Simulation summary

crystal; symmetry; functional; electron density of states mass [m_e]; effective density of conduction states at 300 K [per cm³]; distance to the next conduction band [eV]; hole mass [m_e]; hole density of states mass [m_e]; effective density of valence states at 300 K [per cm³]
In₄Se₃ (tetraindium triselenide); #58; r²SCAN+rVV10; 0.21; 2.5e+18; 0.14; 0.26; 0.52; 9.3e+18